* ZnAl₂Se₃S(001) surface (P1), terminated by a half-occupied layer of Al over Se, from the bulk band edges: r2SCAN surface ionization potential 7.63 eV
* LaNiZnSn2 (P4/nmm): r2SCAN 450 nm reflectance 51 %, 550 nm reflectance 49 %, 633 nm reflectance 53 %, 650 nm reflectance 53 %
* magnesium indium oxide (MgIn₂O₄) (Cmce): r2SCAN volume 12.2 Å^3/atom
* glassy SiO₂–CaO–BaO (57 mol% SiO₂, 24 mol% CaO, 19 mol% BaO): r2SCAN+rVV10 (remark: a learned potential made the glass) electronic dielectric constant 2.69, static dielectric constant κ 8.93
* cesium strontium bromide (CsSrBr₃) (Pnma): PET-OMat-S (machine-learned potential) enthalpy of formation -2.16 eV per atom
* RbKNa₂S₂ (P4mm): r2SCAN+rVV10 1D u_rms(Rb) at 298 K 0.142 angstrom, 1D u_rms(K) at 298 K 0.164 angstrom, 1D u_rms(Na) at 298 K 0.131 angstrom, 1D u_rms(S) at 298 K 0.121 angstrom
* chalcopyrite CuBS₂(110) surface, terminated by S over CuB: r2SCAN energy of the lowest unoccupied surface state below the CBM 0.43 eV, isotropic part of the surface stress tensor (positive for tension) 1.5 N/m
* P6₃mc ZnO(112̄0)/I4̄ Cu₂ZnSnS₄(100): r2SCAN+rVV10 work per unit area to separate the interface into two free surfaces 0.957 J/m^2, d_min (film–substrate) 1.96 angstrom, interfacial dipole shift 0.361 eV
* GdPd (Cmcm): r2SCAN mean Bader charge on gadolinium atoms 1.48 e, mean Bader charge on palladium atoms -1.48 e
* C₁₀H₁₆N₁₀S₂Zn (C2/c): r2SCAN + SOC valence-band spin-splitting energy 0.00 meV, spin-splitting coefficient αVB 0.00 eV Å, spin splitting ΔCB 0.00 meV, conduction-band spin-splitting coefficient α 0.00 eV Å
* Ni₃Be₂Zn (P4/mmm): r2SCAN modulus of rigidity (G) 106 GPa, E-modulus 268 GPa
* AlIn₂Se₂S₂ (C2/m): MACE-MPA-0 (machine-learned potential) volume 22.9 Å^3/atom
* Rb2Ni2PuS4 (C2/m): r2SCAN rubidium electric field gradient (Vzz) -4.22 ×10²¹ V/m², Rb quadrupolar asymmetry parameter ηQ 0.11, absolute value of eQV_zz/h at the rubidium nucleus 13.6 MHz, highest Rb NQR frequency 6.83 MHz, nickel electric field gradient (Vzz) 5.02 ×10²¹ V/m², Ni quadrupolar asymmetry parameter ηQ 0.09
* BaAl4Sb2O12 (I4/m): r2SCAN pressure derivative of the band gap 46.4 meV/GPa, theoretical slope of Eg versus the natural logarithm of volume -7.51 eV, theoretical rate of change of the minimum vertical gap with the natural logarithm of volume -7.51 eV, B 162 GPa
* BiCuSCl₂ (Cmcm), holes: HSE06 + SOC Seebeck coefficient (1e+18 cm⁻³ doping, 300 K) 638 uV/K, Seebeck coefficient (1e+19 cm⁻³ doping, 300 K) 442 uV/K, Seebeck coefficient (1e+20 cm⁻³ doping, 300 K) 255 uV/K, Seebeck coefficient (1e+21 cm⁻³ doping, 300 K) 105 uV/K
* Sr₂PdAuN (P4/mmm): HSE06 softest optical mode frequency at q = 0 (negative if unstable) -151.2 1/cm